Calculated properties

r2SCAN+SOC run on Ta₂TiIr (Fm-3m) finished: unit-cell volume (Z = 4) = 258.8 Å³, volume per atom = 16.17 Å³
DFT (PBE) run on TaNiB2 (Pnma) finished: unit-cell volume = 154.1 Å³, number of atoms in the cell = 16, volume per atom = 9.630 Å³
AM05 run on CaCu₂S₂ (I4/mmm) finished: unit-cell volume = 160.7 Å³, number of atoms in the cell = 10
DFT (PBE) run on InLiO (P4/mmm) finished: unit-cell volume = 41.66 Å³, number of atoms in the cell = 3
r2SCAN+rVV10 run on RbLaPt₄ (R-3m) finished: unit-cell volume (hexagonal axes) = 726.5 Å³, number of atoms in the cell = 36, volume per atom = 20.18 Å³
DFT (PBE) run on CdVO₃ (Pnma) finished: unit-cell volume (Z = 4) = 279.8 Å³, volume per atom = 13.99 Å³
DFT (r2SCAN) run on NiAl3 (R-3m) finished: unit-cell volume (hexagonal axes, Z = 3) = 168.8 Å³
DFT (r2SCAN) run on ordered PbS₀.₈Se₀.₂ (C2/m) finished: unit-cell volume = 544.0 Å³, number of atoms in the cell = 20